{"compound": "PtSn(10-10) contact to GaSe(0001) (P6_3/mmc)", "method": "r2SCAN+rVV10 with HSE06 band edges", "remark": "this method failed a lab check: a barrier's change between two metals on one substrate", "φBn [eV]": 0.60, "φBp [eV]": 1.20}
{"compound": "NbFeSb", "space_group": "#216", "system": "iron monovacancy, growth conditions giving the lowest defect formation energy", "method": "r2SCAN with HSE06 band edges", "remark": "further charges may be stable", "ΔHf (EF = E_VBM + Eg/2) [eV]": 1.34}
{"compound": "Rb2Y2USe6", "space_group": "#12", "method": "r2SCAN+rVV10", "net magnetic moment μ [Bohr magnetons per atom]": 0.00}
{"compound": "SiO2(101) (P4_12_12) grown on AlGaN2(100) [wurtzite (11-20)], lattice match 2", "method": "r2SCAN+rVV10", "shortest distance across the interface [Å]": 1.70}